DFT results

Calculations on B on Si's site next to a vacancy of N in β-Si3N4 in P63/m with HSE06 (remark: B_Si–v_N(-4) can rearrange into a lower defect; the host may rearrange around B_Si–v_N(-4); B_Si–v_N(-4) may not be converged) yield a total spin moment for q = -4 of 0 Bohr magnetons.
Calculations on a complex of S-site F and S-site Se in molybdenite (MoS2) in P63/mmc with HSE06 (remark: F_S–Se_S(-1) has its parts in two layers) yield a total spin moment for q = -1 of 0 Bohr magnetons.
With HSE06, we obtain for Ge on La's site next to a vacancy of La in hexagonal La2O3 in P-3m1 (remark: the host may rearrange around Ge_La–v_La(0); Ge_La–v_La can rearrange into a lower defect) a total spin moment for q = 0 of 0 Bohr magnetons.
Calculations on Sc on Al's site next to Sc on Al's site in wurtzite AlN in P63mc with HSE06 yield a total spin moment for q = 0 of 0 Bohr magnetons and a total spin moment for q = -1 of 1 Bohr magnetons.
With HSE06, we obtain for a complex of W-site Nb and interstitial H in 2H-WS2 in P63/mmc a total spin moment for q = 0 of 0 Bohr magnetons.
With HSE06, we obtain for a complex of O-site N and Zr-site Sc in monoclinic ZrO2 (remark: the host may rearrange around N_O–Sc_Zr(+3)) a total spin moment for q = +3 of 1 Bohr magnetons.
Calculations on a complex of As-site C and As-site O in AlAs with HSE06 yield a total spin moment for q = 0 of 0 Bohr magnetons and a total spin moment for q = -2 of 0 Bohr magnetons.
With HSE06, we obtain for a complex of an As antisite on the Ga site and Ga-site Cu in GaAs a total spin moment for q = +1 of 1 Bohr magnetons, a total spin moment for q = 0 of 0 Bohr magnetons and a total spin moment for q = -1 of 1 Bohr magnetons.
Calculations on Ca on Y's site next to Ge on Y's site in cubic Y2O3 in Ia-3 with HSE06 (remark: some electrons of Ca_Y–Ge_Y(-3) may be the host's own) yield a total spin moment for q = -3 of 1 Bohr magnetons.
With HSE06, we obtain for N on O's site next to Zr on Sc's site in cubic Sc2O3 in Ia-3 a total spin moment for q = +3 of 1 Bohr magnetons, a total spin moment for q = +2 of 0 Bohr magnetons, a total spin moment for q = +1 of 1 Bohr magnetons, a total spin moment for q = 0 of 0 Bohr magnetons and a total spin moment for q = -2 of 0 Bohr magnetons.
Calculations on a complex of Hf-site Al and Hf-site Si in ordered Hf0.5Zr0.5O2 in Pc (ordered mixed crystal) with HSE06 yield a total spin moment for q = 0 of 1 Bohr magnetons and a total spin moment for q = -1 of 0 Bohr magnetons.
Calculations on In on Hf's site next to Ti on Hf's site in monoclinic HfO2 in P21/c with HSE06 (remark: the host may rearrange around In_Hf–Ti_Hf(+1)) yield a total spin moment for q = +1 of 2 Bohr magnetons.